Calculated properties

| Crystal | Symmetry | Method | Remark | Heat of formation [eV per atom] |
|---|---|---|---|---|
| orthorhombic RaSi | No. 19 | r2SCAN meta-GGA | - | -0.30 |
| orthorhombic Ca6Pd5Ag | No. 65 | DFT-LDA | doubtful: it includes the strain energy of another functional's geometry | -0.63 |
| hexagonal Hf3Ir2In3 | No. 189 | r2SCAN meta-GGA | - | -0.69 |
| rhombohedral Zn2Ni3Si | No. 166 | HSE06 hybrid DFT | - | -0.33 |
| rhombohedral RbSr2IO6 | No. 148 | r2SCAN meta-GGA | - | -1.87 |
| monoclinic Sr4Bi2O9 | No. 14 | r2SCAN meta-GGA | - | -2.21 |
| triclinic C12H18Cu4I4N4 | No. 2 | r2SCAN+rVV10 | - | -0.13 |
| trigonal Hf3Br2Cl4 | No. 156 | r2SCAN+D3(BJ) | - | -1.73 |